DFT (PBE) predicts that Sn3Cu2Ag10Sb [No. 6] has a volume of the unit cell (16 atoms) of 299.0 Å³. r²SCAN+rVV10 gives RuCo3GeSi3 [No. 146] a unit cell volume (hexagonal axes) of 277.1 Å³ and a number of formula units Z of 3. HSE06+D3 gives SnHfSe4 [No. 164] a unit cell volume (Z = 1) of 145.3 Å³ and a volume per atom of 24.22 Å³. r²SCAN+rVV10 gives Hg3Cs2S4 [No. 72] a unit-cell volume of 1045 Å³ and a number of formula units Z of 4. r2SCAN meta-GGA predicts that Ga3Ni8Fe [No. 123] has a conventional cell volume of 269.5 Å³, a number of formula units Z of 2 and a volume per atom of 11.23 Å³. PET-OMat-S (machine-learned potential) gives GaAl2PAs2 [P3m1] a unit cell volume (6 atoms) of 136.0 Å³. r²SCAN+U predicts that FeCo3La4O12 [No. 2] has a unit cell volume (20 atoms) of 230.6 Å³. r²SCAN+rVV10 predicts that AuCuV6 [No. 200] has a unit cell volume of 107.4 Å³ and a number of atoms in the cell of 8. SCAN predicts that YRbS2 [No. 194] has a unit-cell volume (Z = 2) of 217.6 Å³ and a volume per atom of 27.21 Å³. r2SCAN meta-GGA predicts that Cu10Ni5C2 [No. 156] has a unit cell volume of 180.0 Å³ and a number of formula units Z of 1. r2SCAN meta-GGA gives Os2RaO6 [No. 193] a volume of the conventional unit cell (Z = 2) of 284.2 Å³ and a volume per atom of 15.79 Å³. r2SCAN meta-GGA gives Cd2CaLi [No. 225] a unit cell volume of 381.8 Å³, a number of atoms in the cell of 16 and a volume per atom of 23.86 Å³. CHGNet 0.3.0 (machine-learned potential) gives NbZrSr2O6 [No. 87] a volume of the conventional unit cell (Z = 2) of 279.2 Å³. r2SCAN meta-GGA predicts that ScMg2CuS4 [No. 123] has a unit cell volume of 138.2 Å³ and a number of atoms in the cell of 8. r²SCAN+D3(BJ) predicts that Al4P2AsSb [No. 160] has a volume of the conventional unit cell (hexagonal axes) of 548.4 Å³ and a number of formula units Z of 3. r²SCAN+rVV10 gives K2TcI6 [I4/m] a unit cell volume of 685.3 Å³ and a number of formula units Z of 2. DFT (PBEsol) predicts that Ag2SiTe3 [No. 44] has a cell volume (Z = 2) of 353.7 Å³. rVV10 gives chalcopyrite silver aluminum diselenide a unit cell volume (16 atoms) of 409.4 Å³. PET-OMAD-S (machine-learned potential) gives Sn2SrSe3 [No. 164] a unit-cell volume of 166.9 Å³ and a number of atoms in the cell of 6. DFT (PBEsol) gives wurtzite beryllium sulphide [No. 186] a volume of the unit cell (4 atoms) of 56.81 Å³ and a volume per atom of 14.20 Å³. r²SCAN+rVV10 gives La2I3 [No. 12] a unit cell volume of 806.8 Å³, a number of atoms in the cell of 20 and a volume per atom of 40.34 Å³. r²SCAN+rVV10 predicts that Ba2Sb [No. 139] has a unit cell volume of 511.1 Å³, a number of atoms in the cell of 12 and a volume per atom of 42.59 Å³. r2SCAN meta-GGA gives Ce2Si3 [No. 44] a unit cell volume of 237.1 Å³ and a number of atoms in the cell of 10. revTPSS gives ZrCuCsS3 [No. 63] a unit cell volume (24 atoms) of 570.5 Å³ and a volume per atom of 23.77 Å³. DFT (PBEsol) gives Rb5BrI4 [I4/mmm] a unit cell volume of 938.8 Å³ and a number of formula units Z of 2. r²SCAN+rVV10 gives RuMn3TiP4 [No. 62] a volume of the conventional unit cell (Z = 4) of 514.4 Å³. r2SCAN meta-GGA gives murchisite (Cr5S6) a unit cell volume of 365.6 Å³ and a number of atoms in the cell of 22. HSE06 hybrid DFT gives W3N2 [R-3m] a cell volume V (hexagonal axes, 15 atoms) of 167.9 Å³. PET-OMat-S (machine-learned potential) gives SnMgBa [No. 129] a conventional cell volume (Z = 2) of 202.1 Å³ and a volume per atom of 33.68 Å³. DFT (PBEsol) gives wurtzite MgTe [P63mc] a unit cell volume of 133.7 Å³, a number of formula units Z of 2 and a volume per atom of 33.41 Å³. r2SCAN meta-GGA gives Nb2CSn MAX phase [No. 194] a unit cell volume of 127.4 Å³ and a number of formula units Z of 2. r²SCAN+SOC predicts that Hf2Nb2In [I4/mmm] has a cell volume (10 atoms) of 202.2 Å³.